When cubic MnPd2In (Fm-3m, no. 225) is calculated with HISS, the theoretical band gap is 0.00 eV.

When tetragonal ZnPtO2 (P41212, no. 92) is calculated with r²SCAN, the theoretical band gap is 2.20 eV.

When monoclinic AsTe2 (C2, no. 5) is calculated with HSE06, the theoretical band gap is 0.53 eV.

We ran HSE03 on monoclinic Na3TaF8 (C2/c, no. 15) and found that its theoretical band gap is 6.80 eV.

When orthorhombic V4C3O (Cmmm, no. 65) is calculated with r²SCAN, the theoretical band gap is 0.00 eV.

When trigonal HfSnSe2Te2 (P3m1, no. 156) is calculated with HSE03, the theoretical band gap is 0.00 eV.

When monoclinic Hg2WO4 (C2/c, no. 15) is calculated with r²SCAN, the theoretical band gap is 2.17 eV.

When monoclinic Sc6P2OS3 (C2/m, no. 12) is calculated with HSE06, the theoretical band gap is 0.00 eV.